compound; symmetry; case; functional; result
Zr4PdZn3; P4/mmm; -; r2SCAN; "volume-specific absorption cross-section σ_abs/V of a small sphere in H₂O (400–700 nm) 17 μm²/μm³; volume-specific absorption cross-section σ_abs/V of a small sphere in H₂O (700–1350 nm) 4.8 μm²/μm³"
Cs4RhO5; I4; -; r2SCAN; "elastic tensor component C11 42.4 GPa; elastic tensor component C12 22.5 GPa; elastic tensor component C13 18.8 GPa; elastic tensor component C33 38.4 GPa; elastic tensor component C44 11.9 GPa; elastic tensor component C66 23.0 GPa"
BaCuMnSe3; Cmcm; -; r2SCAN; "Bader partial charge averaged over Ba sites 1.44 e; Bader partial charge averaged over Cu sites 0.40 e; Bader partial charge averaged over Mn sites 1.21 e; Bader partial charge averaged over Se sites -1.02 e"
Ag2FeGaO4; P-3m1; -; r2SCAN+U; "modulus of rigidity (G) 44.2 GPa; Young modulus 121 GPa; ν 0.37; density 6.89 g/cm3; bulk modulus under hydrostatic loading 149 GPa; elastic anisotropy (universal index) 7.3"
Pt6AgSb; Fm-3m; constrained to the Pt6CuSb lattice; r2SCAN; density of electronic states g(E) within roughly 0.2 eV on either side of the Fermi level 0.659 states/eV per atom
Ti(IO3)2F2; P2_1; -; r2SCAN+rVV10; "Bader partial charge averaged over Ti sites 2.46 e; Bader partial charge averaged over I sites 2.81 e; Bader partial charge averaged over O sites -1.11 e; Bader partial charge averaged over F sites -0.71 e"
Pd3PtB2; Pm; -; r2SCAN; "per-atom electron population of the occupied Pd(4d) states 9.1; normalized first moment of the occupied Pd 4d projected density of states about E_F -3.52 eV; per-atom electron population of the occupied Pt(5d) states 8.8; normalized first moment of the occupied Pt 5d projected density of states about E_F -3.98 eV; per-atom electron population of the occupied B(2p) states 2.4; normalized first moment of the occupied B 2p projected density of states about E_F -4.96 eV"
RbK4Pu3O12; I4/m; -; r2SCAN+U; volume magnetization μ_0M 0.18 T
Sc2GeSe4; C2/m; -; LDA; volume 23.0 Å³/atom
InSb(P2O7)2; Pna21; (100) surface, ending in O over O, half a plane of O and O, from the bulk band edges; HSE06; valence band maximum below the vacuum level 10.70 eV
MnAuZn3; Cmcm; -; r2SCAN; "main component V_zz of the EFG tensor at Mn 3.27 ×10²¹ V/m²; EFG asymmetry parameter η at the Mn site 0.09; magnitude of C_Q(Mn) 26.1 MHz; highest nuclear quadrupole resonance frequency of manganese 7.81 MHz"
FeCoNiAl; F-43m; -; r2SCAN; "unscreened Drude plasma energy 6.82 eV; lowest plasmon energy 16.91 eV; plasmonic figure of merit −ε′/ε″ at 633 nm 0.09; solar energy absorption of an opaque layer 39 %; visible light transmittance of a 10 nm film 24 %; average interband ε₂ between 800 and 2500 nm 3.8"
CdHg4Se3Te2; Imm2; +0.8% equibiaxial strain in (001); Stillinger-Weber (force field); lowest zone-centre optic mode frequency (negative when imaginary) 33.96 1/cm
MnFeCo3Ni2Pd; P-1; -; HSE06; "density of electronic states g(E) within roughly 0.4 eV on either side of the Fermi level 0.260 states/eV per atom; spin polarisation of the electronic states near the Fermi level -23.20 %; highest spin moment of any atom 4.018 μ_B"
Hf3ZrS8; R-3m; niobium substitutional on hafnium (Nb_Hf); r2SCAN+rVV10 with HSE06 band edges; "no. of unpaired electrons for defect charge +1 0.00; no. of unpaired electrons for defect charge 0 1; no. of unpaired electrons for defect charge -1 2"
K4NiAs2; R-3m; -; r2SCAN+rVV10; "effective mass of holes in the a–b plane 2.3 m_0; hole effective mass along c 13 m_0"